{"formula": "MoRu3", "sg": "Fm-3m", "xc": "PBE", "cell volume (Z = 4) [Å³]": 235.2}
{"formula": "Cu2Ge", "sg": "P4/nmm", "xc": "r2SCAN", "cell volume [Å³]": 81.35, "number of atoms in the cell": 6}
{"formula": "Ni15ZnSi24", "sg": "P3m1", "xc": "r2SCAN", "cell volume (Z = 1) [Å³]": 519.6}
{"formula": "Ir2SiS3", "sg": "Pc", "xc": "r2SCAN+rVV10", "cell volume [Å³]": 184.0, "number of atoms in the cell": 12}
{"formula": "Cd3ZnS4", "sg": "Cmmm", "xc": "PET-MAD-S 1.6 (machine-learned potential)", "cell volume [Å³]": 311.7, "number of atoms in the cell": 16}
{"formula": "Ge2SnS2Se", "sg": "P3m1", "xc": "HSEsol", "cell volume [Å³]": 133.0, "number of atoms in the cell": 6}
{"formula": "HfTiO4", "sg": "Pmmm", "xc": "CHGNet 0.3.0 (machine-learned potential)", "cell volume (12 atoms) [Å³]": 140.6, "volume per atom [Å³]": 11.72}
{"formula": "Ti4PdPt3Ge4", "sg": "P-43m", "xc": "PBEsol", "cell volume [Å³]": 206.5, "number of formula units Z": 1, "volume per atom [Å³]": 17.21}
{"formula": "TiGeSi2O8", "sg": "P3m1", "xc": "LDA", "cell volume [Å³]": 232.3, "number of atoms in the cell": 12}
{"formula": "Cd4Hg2S3TeSe2", "sg": "Cm", "xc": "PBEsol", "cell volume (Z = 2) [Å³]": 659.6}
{"formula": "Cd3In2GeO8", "sg": "Cm", "xc": "SevenNet-0 (machine-learned potential)", "cell volume [Å³]": 397.2, "number of atoms in the cell": 28}
{"formula": "YGa3As2N2", "sg": "Pmm2", "xc": "PET-MAD-S 1.6 (machine-learned potential)", "cell volume [Å³]": 142.7, "number of formula units Z": 1, "volume per atom [Å³]": 17.83}